First-principles data

| formula | space group | theory | result |
|---|---|---|---|
| AgS₁₂Ti₆ | C2/m | r²SCAN | C11 37.1 GPa; C12 16.7 GPa; C13 30.8 GPa; C22 143 GPa; C23 31.1 GPa; C33 104 GPa |
| La2YCuO5 | C2/m | r²SCAN | total magnetic moment per atom 0.00 μ_B/atom |